{"compound": "PdPt3Pb4", "space_group": "P-62m", "method": "r²SCAN", "ΔEf [eV per atom]": -0.11}
{"compound": "copper iron selenide", "space_group": "P-42m", "method": "BEEF-vdW", "ΔEf [eV per atom]": -0.28}
{"compound": "HfNF", "space_group": "P4/mmm", "method": "r2SCAN+rVV10", "ΔEf [eV per atom]": -2.76}
{"compound": "TiAlBr6", "space_group": "R-3", "method": "PBEsol", "ΔEf [eV per atom]": -1.21}
{"compound": "GaVO4", "space_group": "C2/m", "method": "r2SCAN+U", "ΔEf [eV per atom]": -2.24}
{"compound": "Ta2W6NbCo", "space_group": "Amm2", "method": "PBEsol", "ΔEf [eV per atom]": 0.02}
{"compound": "Rb2PdO2", "space_group": "Immm", "method": "MACE-MPA-0 (machine-learned potential)", "ΔEf [eV per atom]": -1.05}
{"compound": "SrCuMnGe2", "space_group": "C2", "method": "r²SCAN", "remark": "not the ground state; doubtful", "ΔEf [eV per atom]": -0.42}